First-principles data

| Compound | Symmetry | Case | Method | Result |
|---|---|---|---|---|
| BaLaNiRuO6 | I-4, tetragonal | - | r2SCAN | maximum local spin moment 2.062 μB |
| Zn3BeTe4 | P-43m, cubic | temperature: 900, carriers: electrons, doping: 19 | strained cells' stresses (r2SCAN+rVV10) | longitudinal modulus used as AMSET input 92 GPa |
| Sc3RhSi3 | C2/m, monoclinic | - | r2SCAN | occupation n_3d per Sc atom 1.9; centroid of the occupied Sc 3d PDOS (E_F = 0) -1.90 eV; occupation n_4d per Rh atom 8.4; centroid of the occupied Rh 4d PDOS (E_F = 0) -3.30 eV; occupation n_3p per Si atom 3.1; centroid of the occupied Si 3p PDOS (E_F = 0) -3.25 eV |
| X2 phase Y2SiO5 | - | - | r2SCAN | Y-projected mean phonon frequency 191 1/cm; Si-projected mean phonon frequency 595 1/cm; O-projected mean phonon frequency 462 1/cm |